Calculated properties

At the rev-vdW-DF2 level, MoTaS3Se (P3m1, No. 156) shows a unit-cell volume of 116.7 Å³ and a number of atoms in the cell of 6.

At the PET-OMat-S (machine-learned potential) level, Ti3Se4 (P63/m, No. 176) shows a volume of the conventional unit cell of 305.5 Å³, a number of atoms in the cell of 14 and a volume per atom of 21.82 Å³.

According to SevenNet-l3i5 (machine-learned potential), Pb3BaS4O12 (Pm, No. 6) has a volume of the conventional unit cell (Z = 1) of 320.8 Å³.

At the MACE-MPA-0+D3(BJ) (machine-learned potential) level, Hf3ZrP4I4 (P3m1) shows a volume of the conventional unit cell of 336.9 Å³ and a number of formula units Z of 1.

At the r2SCAN+rVV10 level, TiTa2Si6 (Cmcm) shows a volume of the conventional unit cell (36 atoms) of 524.5 Å³.

According to GGA-PBEsol, zinc-blende GaN (F-43m) has a cell volume V of 91.02 Å³, a number of atoms in the cell of 8 and a volume per atom of 11.38 Å³.

At the HSE level, Be3MgTe4 (P-43m) shows a conventional cell volume of 200.4 Å³, a number of formula units Z of 1 and a volume per atom of 25.04 Å³.

According to r²SCAN, Pt3TiSi4 (Pm, No. 6) has a volume of the conventional unit cell of 122.5 Å³ and a number of formula units Z of 1.

At the r²SCAN level, SnPtCa2 (Cmc21, No. 36) shows a conventional cell volume of 403.3 Å³ and a number of formula units Z of 4.

According to r²SCAN, InZnCu6 (Pmm2, No. 25) has a conventional cell volume (8 atoms) of 102.9 Å³.

At the GGA-PBEsol level, ZrCdH6 (R-3m, No. 166) shows a volume of the unit cell (hexagonal axes) of 179.6 Å³ and a number of atoms in the cell of 24.

According to HSE, Ga7Fe8CoTe8O48 (P312, No. 149) has a unit cell volume (72 atoms) of 753.8 Å³.

At the r²SCAN level, Sm3SbO7 (Cmcm, No. 63) shows a volume of the conventional unit cell (44 atoms) of 620.0 Å³ and a volume per atom of 14.09 Å³.

According to GGA-PBEsol, SrPtZn (P-6m2) has a volume of the conventional unit cell of 68.64 Å³, a number of atoms in the cell of 3 and a volume per atom of 22.88 Å³.

According to GGA-PBEsol, InSc2N3 (P21/m, No. 11) has a cell volume of 139.1 Å³ and a number of formula units Z of 2.

At the r2SCAN+D3 level, rock-salt TmAs (Fm-3m) shows a unit cell volume (8 atoms) of 183.8 Å³.

At the r²SCAN level, PbCd3Te4 (Pm-3m, No. 221) shows a volume of the conventional unit cell (Z = 1) of 238.3 Å³.

According to PET-OMAD-S+D3(BJ) (machine-learned potential), GaIn4N5 (I-4m2, No. 119) has a unit cell volume of 287.1 Å³, a number of formula units Z of 2 and a volume per atom of 14.35 Å³.

According to r2SCAN+rVV10, V3KTe3 (P-1, No. 2) has a cell volume V (14 atoms) of 362.9 Å³ and a volume per atom of 25.92 Å³.

According to MACE-MPA-0 (machine-learned potential), BiSb6 (C2/m) has a cell volume V (Z = 2) of 435.0 Å³.

According to optB88-vdW, Ta2LaNaO6 (Fm-3m, No. 225) has a unit cell volume of 519.9 Å³ and a number of formula units Z of 4.

At the r²SCAN level, Cu5Al4 (I4/mmm) shows a unit-cell volume of 231.4 Å³ and a number of formula units Z of 2.

According to rVV10, Te2O2I7Br (P1, No. 1) has a cell volume of 453.1 Å³ and a number of formula units Z of 1.

At the r²SCAN level, Cu3FeSc4 (Pmmm, No. 47) shows a unit cell volume (8 atoms) of 132.0 Å³.

According to HSE, Mg3Se2S (Cc) has a volume of the conventional unit cell (Z = 4) of 601.4 Å³.

According to r²SCAN, SrGeOSe2 (P212121, No. 19) has a unit cell volume of 498.4 Å³ and a number of atoms in the cell of 20.

At the r2SCAN+SOC level, Pb3ZrSr4O12 (P-1, No. 2) shows a volume of the conventional unit cell of 289.5 Å³ and a number of atoms in the cell of 20.

According to PET-OMat-S (machine-learned potential), CuMnO2 (P-1) has a unit-cell volume of 48.50 Å³, a number of atoms in the cell of 4 and a volume per atom of 12.12 Å³.

At the MS1 level, GeSiC (P-3m1, No. 164) shows a conventional cell volume of 88.73 Å³, a number of atoms in the cell of 6 and a volume per atom of 14.79 Å³.

At the r2SCAN+rVV10 level, alpha-potassium ditelluride shows a unit cell volume of 502.2 Å³ and a number of atoms in the cell of 12.

According to EAM (force field), Al4PtNi3 (Im-3m, No. 229) has a cell volume (Z = 2) of 214.6 Å³.

At the r²SCAN level, V3Nb3Sb2 (Pmm2, No. 25) shows a cell volume V of 133.9 Å³ and a number of formula units Z of 1.